First-principles data

Calculations on Li3BaF5 (R3m) with DFT (r2SCAN) yield a bulk modulus K of 62 GPa. With PET-MAD-S 1.6 (machine-learned potential), we obtain for NbZn2 (Fd-3m) a bulk modulus K of 139 GPa. With DFT-PBE, we obtain for L12 HfRh3 a bulk modulus K of 220 GPa. Calculations on Zn2SeTe (R3m) with PET-OMAD-S (machine-learned potential) yield a bulk modulus K of 54 GPa. With r2SCAN+rVV10, we obtain for MoO3 (molybdenum trioxide) (Cmcm) (non-spin-polarized) a bulk modulus K of 112 GPa. Calculations on TaW3 (Cmmm) with DFT (r2SCAN) yield a bulk modulus K of 288 GPa. With DFT (r2SCAN), we obtain for ZrInN2 (P4/mmm) (1 + 1 superlattice) a bulk modulus K of 200 GPa. With PET-OMAD-S (machine-learned potential), we obtain for MgPb3S4 (Pm-3m) a bulk modulus K of 59 GPa. With DFT-PBEsol, we obtain for TiWRuIr (P4mm) a bulk modulus K of 249 GPa. Calculations on PaO2F (P3m1) with r2SCAN+rVV10 yield a bulk modulus K of 156 GPa. With SevenNet-0 (machine-learned potential), we obtain for AlGa2N2P (I-4m2) a bulk modulus K of 109 GPa. With DFT-PBEsol, we obtain for LiAu2Al (Fm-3m) a bulk modulus K of 115 GPa.